DFT results

Calculations on ScSbSe3 in R3m with r2SCAN+rVV10 and r2SCAN yield a dominant Raman mode frequency of 94 cm⁻¹, a Raman peak area percent (strongest line) of 29, an absolute Raman scattering efficiency of the strongest line of 18000 ×10⁻⁹ per cm per sr, a total Raman scattering efficiency S of 64000 ×10⁻⁹ per cm per sr and an average high-frequency dielectric constant ε∞ of 12.17.